zircon-type lutetium phosphate [I4_1/amd, no. 141] by PBE → cell volume 282.9 Å³, number of atoms in the cell 24
ScHCl2 [Immm] by r²SCAN+rVV10 → unit-cell volume (Z = 2) 166.6 Å³
Ga3AlN3As [Cm, no. 8] by HSE06 → unit cell volume (16 atoms) 215.6 Å³
ScPd6Zn3 [P2_1/m, no. 11] by r2SCAN → unit cell volume 295.8 Å³, number of formula units Z 2
Ga2Sc2AlN5 [R3m, no. 160] by HSE06 → unit cell volume (hexagonal axes) 296.9 Å³, number of atoms in the cell 30, volume per atom 9.896 Å³
V6O7F5 [C2] by r²SCAN+U → volume of the unit cell (36 atoms) 386.6 Å³, volume per atom 10.74 Å³
SrSnHf2O6 [R3, no. 146] by SCAN → cell volume V (hexagonal axes) 465.8 Å³, number of atoms in the cell 30
γ-silver(I) tungstate by PBE0 → unit-cell volume (Z = 8) 837.8 Å³
HfSnO4 [I41/a] by vdW-DF-cx → cell volume V (Z = 4) 275.1 Å³
La4Sb2AsP [P2/m, no. 10] by r²SCAN+rVV10 → cell volume V (8 atoms) 252.2 Å³
In6BAsP2Sb4 [Cm, no. 8] by SOGGA → conventional cell volume 770.1 Å³, number of formula units Z 2
WMoC [P-3m1, no. 164] by MACE-MPA-0 (machine-learned potential) → cell volume V 75.18 Å³, number of formula units Z 2
La3YSe6 [P3m1, no. 156] by r2SCAN → unit cell volume 295.4 Å³, number of formula units Z 1
CoMnO3 [R-3, no. 148] by PBE+U → volume of the unit cell (hexagonal axes, 30 atoms) 300.3 Å³
Sr2Ga3Ge [Pmm2, no. 25] by HSE06 → cell volume (Z = 1) 153.0 Å³
RbLiF2 [Fd-3m, no. 227] by PBE → conventional cell volume 562.9 Å³, number of formula units Z 8
Tb7HfS12 [Pnnm, no. 58] by r²SCAN+rVV10 → cell volume V (40 atoms) 849.2 Å³, volume per atom 21.23 Å³
YCoGe [Pnma] by r2SCAN → unit cell volume (Z = 4) 214.3 Å³, volume per atom 17.86 Å³
magnesium phosphide (Mg3P2) [P-3m1, no. 164] by r²SCAN+rVV10 → unit-cell volume 96.60 Å³, number of formula units Z 1, volume per atom 19.32 Å³
RbBr3 [Pnnm] by r2SCAN → cell volume V 308.3 Å³, number of atoms in the cell 8
Y2FeAlC [P4/mmm, no. 123] by r2SCAN → volume of the unit cell (Z = 1) 93.95 Å³
Rb2K2ZrPo4 [Pnma, no. 62] by r2SCAN → cell volume V 1747 Å³, number of atoms in the cell 36
Mo3Fe10Al20Si6 [I4/mmm] by r2SCAN → unit cell volume 1015 Å³, number of formula units Z 2
Y2Ag2Au [I4/mmm, no. 139] by r2SCAN → volume of the conventional unit cell 219.7 Å³, number of atoms in the cell 10, volume per atom 21.97 Å³